At the r²SCAN+rVV10 level, monoclinic NaBO4H4 (P21/c, No. 14) shows a dNN(H–O) of 0.96 Å, a dNN(B–O) of 1.46 Å and a dNN(Na–O) of 2.28 Å. At the r²SCAN level, orthorhombic Ag4La3Si4 (Immm, No. 71) shows a shortest Si–Si bond length of 2.43 Å, a dNN(Ag–Si) of 2.64 Å, a dNN(La–Ag) of 3.17 Å and a dNN(La–Si) of 3.19 Å. At the r²SCAN level, rhombohedral RbCmO2 (R-3m, No. 166) shows a shortest Cm–O bond length of 2.40 Å and a dNN(Rb–O) of 2.95 Å. At the r²SCAN level, orthorhombic CuEu2S3 (Pnma, No. 62) shows a dNN(Cu–S) of 2.30 Å and a dNN(Eu–S) of 2.86 Å. According to r²SCAN, monoclinic Cr2Mo4Ge3C3 (C2/c, No. 15) has a dNN(Cr–C) of 2.06 Å, a dNN(Mo–C) of 2.10 Å and a dNN(Cr–Ge) of 2.60 Å. According to r²SCAN, Li8GeO6 (P63cm) has a dNN(Ge–O) of 1.75 Å and a dNN(Li–O) of 1.92 Å. According to r²SCAN, cubic PtMgY4 (F-43m, No. 216) has a dNN(Y–Pt) of 2.86 Å, a shortest Mg–Mg bond length of 3.11 Å and a dNN(Y–Mg) of 3.36 Å. At the r²SCAN+U level, cubic UAlSr2O6 (Fm-3m, No. 225) shows a dNN(Al–O) of 1.91 Å, a dNN(U–O) of 2.13 Å and a dNN(Sr–O) of 2.86 Å. According to r²SCAN, orthorhombic Zn5Au6Sc (Cmmm, No. 65) has a dNN(Au–Zn) of 2.67 Å and a dNN(Sc–Au) of 2.81 Å. According to r²SCAN+rVV10, monoclinic InSb2Se (C2/m, No. 12) has a dNN(In–Se) of 2.68 Å, a shortest Sb–Sb bond length of 2.84 Å and a dNN(In–Sb) of 2.85 Å. At the r²SCAN level, Ca2IrAl3 (R-3m) shows a dNN(Ir–Al) of 2.72 Å and a dNN(Ca–Al) of 3.16 Å. According to r²SCAN+U, triclinic Co5ZnBa6Si6O24 (P1, No. 1) has a dNN(Si–O) of 1.63 Å, a dNN(Zn–O) of 1.94 Å, a dNN(Co–O) of 1.96 Å and a dNN(Ba–O) of 2.69 Å. At the r²SCAN level, La2Fe2In (P4/mbm) shows a shortest Fe–Fe bond length of 2.32 Å, a dNN(Fe–In) of 3.00 Å and a dNN(La–Fe) of 3.08 Å. According to r²SCAN, Pd5Pb3 (C2/c) has a dNN(Pd–Pb) of 2.74 Å. At the r²SCAN level, La2Ir4InAs3 (P-4m2) shows a dNN(Ir–As) of 2.39 Å, a dNN(Ir–In) of 2.70 Å and a dNN(La–Ir) of 3.17 Å. According to r²SCAN+rVV10, triclinic C18H13ClN2O (P-1, No. 2) has a dNN(H–N) of 1.01 Å, a dNN(C–H) of 1.08 Å, a dNN(C–N) of 1.16 Å, a dNN(C–O) of 1.34 Å, a shortest C–C bond length of 1.36 Å and a dNN(C–Cl) of 1.74 Å. According to r²SCAN, monoclinic In2Ag8Cu (C2/m, No. 12) has a dNN(Cu–Ag) of 2.79 Å, a shortest Ag–Ag bond length of 2.80 Å and a dNN(Ag–In) of 2.85 Å. At the r²SCAN level, tetragonal Cu2Y2O2TeSe (P4mm, No. 99) shows a dNN(Y–O) of 2.25 Å, a dNN(Cu–Se) of 2.49 Å and a dNN(Cu–Te) of 2.66 Å. At the r²SCAN+U level, orthorhombic MnSeO4 (Pnma, No. 62) shows a dNN(Se–O) of 1.63 Å and a dNN(Mn–O) of 2.08 Å. At the r²SCAN+rVV10 level, Tl3In3SnI8 (R-3m) shows a dNN(Sn–I) of 3.22 Å, a dNN(In–I) of 3.43 Å and a dNN(Tl–I) of 3.46 Å. At the r²SCAN level, wurtzite InN (P63mc, No. 186) shows a dNN(In–N) of 2.16 Å. According to r²SCAN, monoclinic Co2Sr2Ge2C (C2/m, No. 12) has a dNN(Co–C) of 1.74 Å, a dNN(Co–Ge) of 2.36 Å and a dNN(Sr–C) of 2.80 Å. According to r²SCAN, tetragonal InScSr (P4/nmm, No. 129) has a dNN(Sc–In) of 2.97 Å and a dNN(Sr–In) of 3.41 Å. At the r²SCAN level, tetragonal SnIr2Y5 (I4/mcm, No. 140) shows a dNN(Y–Ir) of 2.86 Å and a dNN(Y–Sn) of 3.31 Å.